crystal	space group	system	theory	remark	result	measured
KAu₃SeS	P3m1	-	DFT-HSE06	-	calculated direct gap E_g^dir 2.38 eV; calculated band gap in the presence of spin-orbit coupling 1.54 eV; calculated SOC-corrected minimum direct gap 2.13 eV	-
ZrTiAg	I4mm	-	EAM (force field)	-	G_VRH 28.20 GPa; Young's modulus (Voigt–Reuss–Hill average) 77.49 GPa; elastic constant C11 153.2 GPa; elastic constant C12 67.75 GPa; elastic constant C13 96.19 GPa; elastic constant C33 104.7 GPa	-
AgScTe₂	P-42₁m	at 300 kelvin	r²SCAN+rVV10	-	frequency below which phonons contribute 50% of κ_L in 100 nm grains 40 cm^-1; frequency below which phonons contribute 90% of κ_L in 100 nm grains 164 cm^-1	-
Nb4Rh5As5	I-4	Se substituting for As (8-fold site), 1 in 15	PET-MAD-S 1.6+D3(BJ) (machine-learned potential)	-	substitution energy 0.26 eV	-
SrMg6Al2	P4/mmm	Ca substituting for Sr, 1 in 4	MS0	-	substitution energy 0.27 eV	-
AgIn₃(11-20) surface	P-6m2	6.5-Å-thick slab	AM05	doubtful: the cells may differ in a second way, such as a distortion that only some of them made, so their differences needn't come from the stated change	E_vac − E_F 3.82 eV	-
GaGeO₃	P-31m	electron carriers	HSE06 + SOC	-	thermopower at 900 K for a doping level of 1e+18 cm⁻³ -484 μV/K; thermopower at 900 K for a doping level of 1e+19 cm⁻³ -289 μV/K; thermopower at 900 K for a doping level of 1e+20 cm⁻³ -118 μV/K	-
amorphous aluminum-oxygen (40 at.% Al and 60 at.% O)	-	Niᵢ defect, arithmetic mean over sites	DFT-HSE06	this method missed its lab check; a learned potential made the glass	vertical charge transition level above the VBM, charge 0 to +1 2.52 eV; vertical CTL (0 → +1) depth from the CBM 2.94 eV	-
TiWMo₂Si₈	P4/mmm	neutral Vac_W defect, 48-atom host supercell	DFT-HSE06	-	DOS within ~0.4 eV of E_F 0.200 states/eV per atom	-
LiSb₂F₇	Pnma	-	r²SCAN+rVV10 shifted to the HSE06 gap	-	photon energy at which the direct absorption coefficient reaches 1 μm⁻¹ 5.98 eV; calculated blueshift of the absorption onset from the bandgap 0.05 eV; photon energy at which the direct absorption coefficient reaches 10 μm⁻¹ 6.26 eV; α at 589 nm (direct transitions only) 0.00 per μm; ideal solar cell efficiency for a 0.5 μm thick absorber with direct absorption only 0.0 %	-
ZrNi₄Ga	F-43m	-	PET-OMat-S (machine-learned potential)	-	wavenumber of the lowest-lying optical phonon at the Brillouin zone centre (negative if imaginary) 21.55 cm^-1	-
HgAs₂O₆	P-31m	p-type transport	HSE06 + SOC	-	thermopower at 300 K for a doping level of 1e+18 cm⁻³ 735 μV/K; thermopower at 300 K for a doping level of 1e+19 cm⁻³ 536 μV/K; thermopower at 300 K for a doping level of 1e+20 cm⁻³ 339 μV/K; thermopower at 300 K for a doping level of 1e+21 cm⁻³ 147 μV/K	-
LaInS₃	P2₁/m	-	DFT-r2SCAN	-	shear elastic modulus 30.5 GPa; modulus of elasticity 79.9 GPa; ν 0.31; mass density 4.85 g/cc; bulk modulus of elasticity 67.2 GPa; universal elastic anisotropy (A_U) 0.42	LaInS3 (orthorhombic, Pbam): density = 4.58 g/cm³ (X-ray density)
Y₃GaS₆	Cmc2₁	p-type transport	HSE06 + SOC	-	thermopower at 300 K for a doping level of 1e+18 cm⁻³ 552 μV/K; thermopower at 300 K for a doping level of 1e+19 cm⁻³ 356 μV/K; thermopower at 300 K for a doping level of 1e+20 cm⁻³ 176 μV/K; thermopower at 300 K for a doping level of 1e+21 cm⁻³ 81 μV/K	-
CuNiP₂O₇	C2	-	r²SCAN+U	-	antiferromagnetic transition temperature 30 K; mean-field ordering temperature 39 K; Weiss temperature -29 K; magnon energy bandwidth 20 meV; maximum spin-wave velocity 5.6 km/s; lowest spin-wave speed c_min 2.8 km/s	-
YbCd(OH)2Cl2	P3m1	-	r²SCAN+rVV10	-	atomic volume 15.3 Å³ per atom	-